Simulation summary

Calculations on Fe5B2 (Cmmm) with r2SCAN yield an interband ε2 (3 eV) of 15 and an interband ε2 (5 eV) of 7.3.
Calculations on RuRhP (Pnma) with r2SCAN yield an interband ε2 (3 eV) of 15 and an interband ε2 (5 eV) of 11.
With r2SCAN, we obtain for CaYPdZn (Amm2) an interband ε2 (3 eV) of 5.1 and an interband ε2 (5 eV) of 4.5.
Calculations on SrLa2Sn2 (P4/mbm) with r2SCAN yield an interband ε2 (3 eV) of 11 and an interband ε2 (5 eV) of 6.6.
With r2SCAN, we obtain for La2CoPtN (P4/mmm) an interband ε2 (3 eV) of 9.7 and an interband ε2 (5 eV) of 8.8.
With r2SCAN, we obtain for NiIr3 (Cmmm) an interband ε2 (0.5 eV) of 147, an interband ε2 (0.75 eV) of 98, an interband ε2 (1 eV) of 58, an interband ε2 (1.25 eV) of 46, an interband ε2 (1.5 eV) of 43 and an interband ε2 (2 eV) of 30.
With r2SCAN, we obtain for Fe5AlSi4 (P4/mmm) an interband ε2 (3 eV) of 15 and an interband ε2 (5 eV) of 6.9.
Calculations on Ca2AuGa (P2_1/m) with r2SCAN yield an interband ε2 (3 eV) of 4.0 and an interband ε2 (5 eV) of 4.9.
With r2SCAN, we obtain for Mg3PdCu2 (P-3m1) an interband ε2 (0.5 eV) of 32, an interband ε2 (0.75 eV) of 32, an interband ε2 (1 eV) of 11, an interband ε2 (1.25 eV) of 6.8, an interband ε2 (1.5 eV) of 7.1 and an interband ε2 (2 eV) of 11.
With r2SCAN, we obtain for TiNb5Mn6 (Immm) an interband ε2 (0.5 eV) of 8.7, an interband ε2 (0.75 eV) of 6.3, an interband ε2 (1 eV) of 15, an interband ε2 (1.25 eV) of 23, an interband ε2 (1.5 eV) of 34 and an interband ε2 (2 eV) of 48.
Calculations on Ta3Ru5 (Pbam) with r2SCAN yield an interband ε2 (0.5 eV) of 62, an interband ε2 (0.75 eV) of 49, an interband ε2 (1 eV) of 35, an interband ε2 (1.25 eV) of 24, an interband ε2 (1.5 eV) of 24 and an interband ε2 (2 eV) of 26.
With r²SCAN+rVV10, we obtain for TaNi2Te2S (P2_1/m) an interband ε2 (0.5 eV) of 30, an interband ε2 (0.75 eV) of 16, an interband ε2 (1 eV) of 7.7, an interband ε2 (1.25 eV) of 7.8, an interband ε2 (1.5 eV) of 11 and an interband ε2 (2 eV) of 13.
With r2SCAN, we obtain for La2ScSn (P4/mmm) an interband ε2 (0.5 eV) of 94, an interband ε2 (0.75 eV) of 42, an interband ε2 (1 eV) of 30, an interband ε2 (1.25 eV) of 30, an interband ε2 (1.5 eV) of 23 and an interband ε2 (2 eV) of 19.
With r²SCAN+rVV10, we obtain for Y6NiTe5 (C2/m) an interband ε2 (3 eV) of 7.9 and an interband ε2 (5 eV) of 8.8.
With r2SCAN, we obtain for Sc4Ni2ZnGa (R-3m) an interband ε2 (3 eV) of 12 and an interband ε2 (5 eV) of 7.9.
Calculations on Sc2ZrIn3 (P4/mmm) with r2SCAN yield an interband ε2 (3 eV) of 15 and an interband ε2 (5 eV) of 11.
With r2SCAN, we obtain for Au4AlSn (C2/m) an interband ε2 (3 eV) of 11 and an interband ε2 (5 eV) of 4.6.
Calculations on Sc3MnGa2 (Cmmm) with r2SCAN yield an interband ε2 (0.5 eV) of 24, an interband ε2 (0.75 eV) of 17, an interband ε2 (1 eV) of 18, an interband ε2 (1.25 eV) of 18, an interband ε2 (1.5 eV) of 19 and an interband ε2 (2 eV) of 18.
Calculations on YbNiAl (P-62m) with r2SCAN yield an interband ε2 (3 eV) of 11 and an interband ε2 (5 eV) of 5.3.
With r²SCAN+rVV10, we obtain for BiHgN (C2/m) an interband ε2 (3 eV) of 11 and an interband ε2 (5 eV) of 4.2.
With r2SCAN, we obtain for PdRhO2 (R-3m) an interband ε2 (0.5 eV) of 0.01, an interband ε2 (0.75 eV) of 1.2, an interband ε2 (1 eV) of 5.3, an interband ε2 (1.25 eV) of 11, an interband ε2 (1.5 eV) of 17 and an interband ε2 (2 eV) of 10.
With r2SCAN, we obtain for La3Ni3Bi4 (I-43d) an interband ε2 (3 eV) of 13 and an interband ε2 (5 eV) of 9.2.
With r2SCAN, we obtain for V3S4 (trivanadium tetrasulfide) (P6_3/m) an interband ε2 (0.5 eV) of 6.4, an interband ε2 (0.75 eV) of 9.1, an interband ε2 (1 eV) of 9.8, an interband ε2 (1.25 eV) of 11, an interband ε2 (1.5 eV) of 10 and an interband ε2 (2 eV) of 7.0.
Calculations on Ag4TeS (Imma) with r2SCAN yield an interband ε2 (3 eV) of 5.5 and an interband ε2 (5 eV) of 8.4.